Computed values

| compound | space group | theory | remark | result |
|---|---|---|---|---|
| K3MoReO8 | R3m, rhombohedral | r2SCAN meta-GGA | - | unit cell volume (hexagonal axes, Z = 3) 669.2 Å³; volume per atom 17.16 Å³ |
| LiSrGe2 | Pnma | r2SCAN meta-GGA | - | unit cell volume 370.4 Å³; number of formula units Z 4 |
| LiCuAgTeS3I | P1, triclinic | DFT (PBE) | - | unit cell volume (8 atoms) 198.0 Å³; volume per atom 24.75 Å³ |
| Sn3PbHgSe5 | Cm | MACE-MPA-0 (machine-learned potential) | doubtful: the cells may differ in a second way, such as a distortion that only some of them made, so their differences needn't come from the stated change | unit cell volume (20 atoms) 548.4 Å³ |
| Ba2CaAg2S4 | C2/m, monoclinic | HSE06 hybrid DFT | - | unit cell volume (Z = 2) 444.3 Å³; volume per atom 24.68 Å³ |
| SrCa3Ag6Al2 | R3m, rhombohedral | HSE06 hybrid DFT | - | unit cell volume (hexagonal axes) 818.0 Å³; number of formula units Z 3 |
| Ru4Co5 | I4/mmm, tetragonal | HSE06 hybrid DFT | - | unit cell volume 227.6 Å³; number of formula units Z 2; volume per atom 12.64 Å³ |
| GeO2 | I4/m, tetragonal | r2SCAN meta-GGA | - | unit cell volume (Z = 8) 272.4 Å³ |